r²SCAN gives tetragonal MgPd6Au2 intermetallic [P4_2/mnm] a bulk resistivity times mean free path along the axis where the product is largest of 12.8 ×10⁻¹⁶ Ω m².
HSE06 predicts that rhombohedral zinc hafnium oxide (Zn2HfO4) [R-3] has a calculated VBM–CBM gap of 4.5 eV.
r²SCAN+rVV10 gives triclinic C26H24CoN2O12 [P-1] an energy above the hull (EAH) of 161 meV per atom, a cohesive energy of the solid of 5.14 eV atom⁻¹ and a D_calc of 1.65 g cm⁻³.
r²SCAN+SOC gives tetragonal copper zinc oxide (Cu2ZnO4) [I4_1/a] a valence-band spin-splitting energy of 0.00 meV, a valence-band spin-splitting constant of 0.00 eV Å, a conduction band spin-splitting energy of 0.00 meV and a conduction-band spin-splitting constant α of 0.00 eV Å.
r²SCAN+rVV10 gives C2/m Nb6C5(110) on P21/c GeS2(001) (remark: this method failed a lab check: work of separation) an interface separation energy of 1.98 J/m2.
r²SCAN+SOC predicts that monoclinic rubidium scandium selenide (RbSc5Se8) [C2/m] has a SOC-induced split-off energy of the valence band of 0.39 eV, a valence-band spin-splitting energy of 0.00 meV, a valence-band spin-splitting constant of 0.00 eV Å, a conduction band spin-splitting energy of 0.00 meV and a conduction-band spin-splitting constant α of 0.00 eV Å.
r²SCAN gives ZnIn5 [I4/mcm] a formation energy from the elements of 0.0 eV atom⁻¹.
HSE06 gives AgCdGaTe3 [C2221] a calculated direct band gap of 1.29 eV.
r²SCAN+U shifted to the HSE06 gap gives MnVAsO6 [P-31c] a zero-frequency electronic refractive index of 2.52, an electronic contribution to the dielectric constant of 6.35, a refractive index at 589 nm of 3.09, a Δn (long-wavelength limit) of 0.154, a double refraction for 589 nm light of 0.028 and a direct optical absorption onset E_onset at 1 μm⁻¹ of 1.61 eV.
GGA-PBEsol predicts that Mn3Pt2Fe3 [R-3m] (remark: not the ground state) has a lattice constant a of 4.133 angstrom, a length of lattice vector c of 20.48 angstrom, a D_calc of 11.88 g cm⁻³, a mean NN distance of 2.529 angstrom, a shortest Fe–neighbor distance in the first coordination shell of 2.529 angstrom and a maximum first-shell bond length around iron of 2.585 angstrom.
TM gives trigonal Co3Pd2Ni3 intermetallic [P3m1] a calculated VBM–CBM gap of 0.0 eV.
GGA-PBEsol gives tetragonal AuBO2 [I-42d] a density of electronic states g(E) within roughly 0.2 eV on either side of the Fermi level of 0.430 states/eV per atom, a GH of 45.09 GPa, a Young's modulus (Voigt–Reuss–Hill average) of 126.8 GPa, a single-crystal elastic constant C11 of 329.3 GPa, a single-crystal elastic constant C12 of 173.0 GPa and a single-crystal elastic constant C13 of 177.2 GPa.